- Ba4Ag3Au intermetallic (#25): r2SCAN meta-GGA reflectance at a wavelength of 450 nm 45 %, reflectance at a wavelength of 550 nm 46 %, reflectance at a wavelength of 633 nm 52 %, reflectance at a wavelength of 650 nm 54 %